Crystal	Symmetry	System	Functional	Remark	Result	experimental value
SrTa$_{2}$V$_{2}$O$_{11}$	Cm, monoclinic	-	r2SCAN	-	gap slope with pressure 28.7 meV/GPa; theoretical gap slope with log volume -2.31 eV; theoretical least direct gap slope with log volume -2.31 eV; hydrostatic bulk modulus 80.6 GPa	-
CsCrO3F (cesium fluorochromate)	Cc	-	r2SCAN shifted to the HSE06 gap	-	refractive index at long wavelengths 1.78; electronic permittivity 3.16; refractive index at 589 nm 1.82; birefringence at long wavelengths 0.161; birefringence at 589 nm 0.182; Abbe number 23	-
GaAl$_{2}$P$_{3}$	I$\bar{4}$m2, tetragonal	uniaxially strained by +2.4% along [001]	SOGGA	-	volume 20.4 Å³ per atom	-
ScFeAl$_{4}$	Pmma, orthorhombic	-	r2SCAN	-	electrons per atom (filled shells, Sc 3d) 1.9; band centre from the Fermi level (filled shells, Sc 3d) -1.88 eV; electrons per atom (filled shells, Fe 3d) 7.2; band centre from the Fermi level (filled shells, Fe 3d) -1.78 eV; electrons per atom (filled shells, Al 3p) 2.3; band centre from the Fermi level (filled shells, Al 3p) -3.60 eV	-
SrCu$_{2}$S$_{2}$	I4/mmm, tetragonal	-	r2SCAN	-	mean electron mass 0.34 electron masses	-
NaNO2	Imm2	-	LDA	-	energy of formation -1.13 eV per atom	formation enthalpy -358.65 kJ/mol (298 K)
RuSi	Pnma, orthorhombic	-	r2SCAN	-	volume 13.4 Å³ per atom	-
Rb$_{2}$Ag$_{4}$S$_{3}$	C2/m, monoclinic	Sr$_{\mathrm{Ag}}$, Wyckoff position 4i (0.48, 0, 0.87), at the chemical potential limit that most favours the defect	r2SCAN with HSE06 band edges	-	formation energy with Fermi level in mid gap 1.43 eV	-
K2ZrSi3O9·H2O	P212121	-	r2SCAN shifted to the HSE06 gap	-	refractive index at 589 nm (along a) 1.59; refractive index at 589 nm (along b) 1.61; refractive index at 589 nm (along c) 1.60	refractive index 1.596 (umbite, single crystal, at 589 nm, least principal value)
MnIr$_{5}$Al$_{6}$	Cmmm, orthorhombic	-	r2SCAN	-	field gradient Vzz (Mn) -5.32 ×10²¹ V/m²; field gradient's asymmetry (Mn) 0.46; quadrupole coupling size (Mn) 42.5 MHz; highest NQR line (Mn) 12.3 MHz	-
RhS4	P21/c	-	r2SCAN+rVV10	-	absorption of a small sphere in water (400 to 700 nm) 14 μm²/μm³; absorption of a small sphere in water (700 to 1350 nm) 6.4 μm²/μm³	-
delafossite PrCuO$_{2}$	-	-	HSE06	4f levels left out	theoretical least direct gap 3.81 eV	-